Sr$_{3}$VO$_{6}$ (strontium vanadium oxide) in Cmc2$_{1}$ / r2SCAN, with HSE06's ε∞ / highest vibration at Γ, with the longitudinal shift 863 cm⁻¹ / static birefringence 0.95
ZrWO$_{4}$ (zirconium tungsten oxide) in P2/c / r2SCAN+U, with HSE06's ε∞ / highest vibration at Γ, with the longitudinal shift 777 cm⁻¹ / largest principal refractive index 2.43